Computed values

formula	space group	theory	plasma frequency [eV]	root-mean-square Fermi velocity [×10⁵ m/s]	ρλ [×10⁻¹⁶ Ω m²]	ωp,min [eV]	max. plasma freq. [eV]	ρ0λ along the best axis [×10⁻¹⁶ Ω m²]
FeRh2Ir8	C2/m	r2SCAN meta-GGA	3.37	2.49	11.9	3.03	3.53	10.7
LaNiAl6	P4/mmm	r2SCAN meta-GGA	4.21	7.83	23.2	3.59	4.49	21.6
Ca2NiSn6	Amm2	r2SCAN meta-GGA	4.54	7.04	18.2	2.11	5.53	12.8
TiNi6Al	P4/mmm	r2SCAN meta-GGA	3.00	2.63	18.3	2.71	3.13	17.2